KNpB12 [Fm-3m, #225] was studied in r2SCAN, where its absorption cross section per particle volume (C_abs/V) for a small sphere immersed in water, 400 to 700 nm equals 7.5 μm²/μm³ and its absorption cross section per particle volume (C_abs/V) for a small sphere immersed in water, 700 to 1350 nm equals 2.7 μm²/μm³.
CuTi6N4 [Cmcm, #63] was studied in r2SCAN, where its absorption cross section per particle volume (C_abs/V) for a small sphere immersed in water, 400 to 700 nm equals 18 μm²/μm³ and its absorption cross section per particle volume (C_abs/V) for a small sphere immersed in water, 700 to 1350 nm equals 5.3 μm²/μm³.
Zn4GaAl4 [I4/mmm, #139] was studied in r2SCAN, where its absorption cross section per particle volume (C_abs/V) for a small sphere immersed in water, 400 to 700 nm equals 3.9 μm²/μm³ and its absorption cross section per particle volume (C_abs/V) for a small sphere immersed in water, 700 to 1350 nm equals 1.2 μm²/μm³.
Within r2SCAN, Gd6C3Cl5 [C2/m, #12] is found to have an absorption cross section per particle volume (C_abs/V) for a small sphere immersed in water, 400 to 700 nm of 11 μm²/μm³ and an absorption cross section per particle volume (C_abs/V) for a small sphere immersed in water, 700 to 1350 nm of 6.4 μm²/μm³.
Within r2SCAN, PtAg [Pmmn, #59] is found to have an absorption cross section per particle volume (C_abs/V) for a small sphere immersed in water, 400 to 700 nm of 22 μm²/μm³ and an absorption cross section per particle volume (C_abs/V) for a small sphere immersed in water, 700 to 1350 nm of 3.9 μm²/μm³.
Within r2SCAN+rVV10, Sr4Pt3Bi8 [P-4m2, #115] is found to have an absorption cross section per particle volume (C_abs/V) for a small sphere immersed in water, 400 to 700 nm of 32 μm²/μm³ and an absorption cross section per particle volume (C_abs/V) for a small sphere immersed in water, 700 to 1350 nm of 5.4 μm²/μm³.
Within r2SCAN, TiZn16 [Cmcm, #63] is found to have an absorption cross section per particle volume (C_abs/V) for a small sphere immersed in water, 400 to 700 nm of 7.2 μm²/μm³ and an absorption cross section per particle volume (C_abs/V) for a small sphere immersed in water, 700 to 1350 nm of 2.6 μm²/μm³.
Within r2SCAN, Y2AgAl [Fm-3m] is found to have an absorption cross section per particle volume (C_abs/V) for a small sphere immersed in water, 400 to 700 nm of 19 μm²/μm³ and an absorption cross section per particle volume (C_abs/V) for a small sphere immersed in water, 700 to 1350 nm of 6.1 μm²/μm³.
Within r2SCAN, Li3Cu4Ga2 [P-3m1, #164] is found to have an absorption cross section per particle volume (C_abs/V) for a small sphere immersed in water, 400 to 700 nm of 39 μm²/μm³ and an absorption cross section per particle volume (C_abs/V) for a small sphere immersed in water, 700 to 1350 nm of 1.3 μm²/μm³.
Within r2SCAN, Ta3Mo3N4 [P4mm, #99] is found to have an absorption cross section per particle volume (C_abs/V) for a small sphere immersed in water, 400 to 700 nm of 14 μm²/μm³ and an absorption cross section per particle volume (C_abs/V) for a small sphere immersed in water, 700 to 1350 nm of 4.6 μm²/μm³.
Within r2SCAN, La3Au2In9 [Immm, #71] is found to have an absorption cross section per particle volume (C_abs/V) for a small sphere immersed in water, 400 to 700 nm of 13 μm²/μm³ and an absorption cross section per particle volume (C_abs/V) for a small sphere immersed in water, 700 to 1350 nm of 4.0 μm²/μm³.
Within r2SCAN, TiIrAl [P-62m, #189] is found to have an absorption cross section per particle volume (C_abs/V) for a small sphere immersed in water, 400 to 700 nm of 11 μm²/μm³ and an absorption cross section per particle volume (C_abs/V) for a small sphere immersed in water, 700 to 1350 nm of 2.4 μm²/μm³.
Within r2SCAN, Fe3Ir [R-3m, #166] is found to have an absorption cross section per particle volume (C_abs/V) for a small sphere immersed in water, 400 to 700 nm of 14 μm²/μm³ and an absorption cross section per particle volume (C_abs/V) for a small sphere immersed in water, 700 to 1350 nm of 4.4 μm²/μm³.
Sr4LaIn5 [P4/mmm, #123] was studied in r2SCAN, where its absorption cross section per particle volume (C_abs/V) for a small sphere immersed in water, 400 to 700 nm equals 26 μm²/μm³ and its absorption cross section per particle volume (C_abs/V) for a small sphere immersed in water, 700 to 1350 nm equals 6.4 μm²/μm³.
LaPtGa2Al [Imm2, #44] was studied in r2SCAN, where its absorption cross section per particle volume (C_abs/V) for a small sphere immersed in water, 400 to 700 nm equals 17 μm²/μm³ and its absorption cross section per particle volume (C_abs/V) for a small sphere immersed in water, 700 to 1350 nm equals 5.1 μm²/μm³.
Within r2SCAN, NbNi2Ru [P4/mmm, #123] is found to have an absorption cross section per particle volume (C_abs/V) for a small sphere immersed in water, 400 to 700 nm of 8.1 μm²/μm³ and an absorption cross section per particle volume (C_abs/V) for a small sphere immersed in water, 700 to 1350 nm of 2.1 μm²/μm³.